r2SCAN meta-GGA run on ZrPtGe [F-43m] (remark: signs depend on the cell's orientation) finished: piezo constant e14 = 0.43 C/m²
r²SCAN+rVV10 and r²SCAN run on Mg2CdSe3 [Cc] (remark: signs depend on the cell's orientation) finished: piezo constant e11 = 0.20 C/m², piezo constant e12 = -0.19 C/m², piezo constant e13 = 0.00 C/m², piezo constant e15 = 0.14 C/m², piezo constant e24 = 0.14 C/m², piezo constant e26 = -0.19 C/m²